| formula | space group | functional | result |
|---|---|---|---|
| CaFe2Si2 | I4/mmm | r²SCAN | unit cell volume 155.9 Å³; number of atoms in the cell 10 |
| Na2PdBr6 | R-3 | r2SCAN+rVV10 | unit cell volume (hexagonal axes, Z = 3) 729.3 Å³ |
| Dy₃Al₄ intermetallic | Immm, no. 71 | r²SCAN | unit cell volume (14 atoms) 317.9 Å³ |
| barium lanthanum silver sulfide BaLaAgS₃ | Pnma, no. 62 | r2SCAN+rVV10 | unit cell volume 623.5 Å³; number of formula units Z 4; volume per atom 25.98 Å³ |
| Heusler InAg₂Ho | - | r²SCAN | unit cell volume (16 atoms) 330.1 Å³ |
| copper zinc chloride Cu₂ZnCl₄ | P4̄2m, no. 111 | MS-B86bl | unit cell volume 159.1 Å³; number of formula units Z 1 |
| ZnBaLiKF₆ | F4̄3m, no. 216 | r²SCAN | unit cell volume (40 atoms) 520.8 Å³ |
| nickel cobalt silicide NiCo₂Si₃ | P4/mmm, no. 123 | GGA-PBEsol | unit cell volume 63.31 Å³; number of formula units Z 1; volume per atom 10.55 Å³ |